MgAl<sub>5</sub> (P1, No. 1) | r²SCAN | energy above hull 62 meV/atom | cohesive energy 3.22 eV/atom | states at Fermi level 0.38 per eV per atom | unenhanced Sommerfeld coefficient 5.40 mJ/(mol K²) | density 2.61 g/cm³